Within DFT-r2SCAN, RbNaIn2Te4 (Pc) is found to have a volume of the unit cell of 562.2 Å³ and a number of atoms in the cell of 16.

Within DFT-PBEsol, chalcopyrite lithium gallium diselenide is found to have a conventional cell volume (16 atoms) of 372.9 Å³.

Cr1 Mo1 O7 Sr1 (C2/m) was studied in DFT-r2SCAN, where its cell volume V equals 678.0 Å³, its number of formula units Z equals 4 and its volume per atom equals 16.95 Å³.

Within r2SCAN+rVV10, La2 Na1 O6 P1 (C2) is found to have a cell volume (20 atoms) of 298.8 Å³.